Calculated properties

- Sm2O3 in Ia-3, ion: H, by: interstitial, directions: 3: PBEsol (on a learned potential's structures, which DFT didn't relax again where its forces were small, with any size correction from that potential's own relaxations) activation barrier for interstitial hydrogen migration in three dimensions 0.94 eV